Simulation summary

Within r2SCAN, Y4ZnSi3 [Pmm2] is found to have a current spin polarisation (positive for majority spin) of 54 %, an ω_p,min over all directions of 1.69 eV, a ħω_p (largest principal component) of 3.75 eV, a ρλ product of 27.1 10⁻¹⁶ Ω m², a ρ_0λ along the optimal transport axis of 13.5 10⁻¹⁶ Ω m² and a ρ_0λ along the worst transport axis of 68.2 10⁻¹⁶ Ω m².
Within r2SCAN+rVV10, Mg6GaGe2 [P-62m] is found to have a current spin polarisation (positive for majority spin) of 0.00 %, an rms group velocity of electrons at the Fermi energy of 8.14 10⁵ m/s, an ω_p,min over all directions of 2.81 eV, a ρλ product of 23.3 10⁻¹⁶ Ω m², a ρ_0λ along the optimal transport axis of 12.1 10⁻¹⁶ Ω m² and a ρ_0λ along the worst transport axis of 43.5 10⁻¹⁶ Ω m².